First-principles data

crystal	space group	method	remark	result
TeO<sub>2</sub>	P-42<sub>1</sub>m, #113	SevenNet-l3i5+D3(BJ) (machine-learned potential)	doubtful: it relaxed to a cell whose proportions differ from the given one's by over 8%	volume of the conventional unit cell 98.02 Å³; number of atoms in the cell 6
V<sub>4</sub>Ti<sub>3</sub>Hf<sub>5</sub>Zr<sub>4</sub>	I4mm, #107	PET-OMat-S (machine-learned potential)	-	volume of the unit cell (32 atoms) 624.6 Å³; volume per atom 19.52 Å³